DFT results

When elpasolite (dipotassium sodium aluminum hexafluoride) is calculated with DFT-PBEsol, the PBEsol percentage of the other modes' thermal expansion cancelled at 300 K by phonons that stiffen on expansion is 0.0 %.